First-principles data

With DFT-r2SCAN, we obtain for tetragonal FePt<sub>2</sub>Be (P4/mmm, No. 123) a unit cell volume of 50.52 Å³ and a number of formula units Z of 1.
With DFT-r2SCAN, we obtain for cubic HfNi<sub>2</sub>Zn (Fm-3m, No. 225) a volume of the conventional unit cell (16 atoms) of 217.0 Å³.
Calculations on cubic W<sub>3</sub>Ru (Fm-3m, No. 225) with r2SCAN+rVV10 yield a unit cell volume (16 atoms) of 246.2 Å³.
With DFT-r2SCAN, we obtain for rhombohedral Ti<sub>2</sub>NiAl<sub>3</sub> (R-3m, No. 166) a unit cell volume (hexagonal axes) of 264.7 Å³, a number of atoms in the cell of 18 and a volume per atom of 14.71 Å³.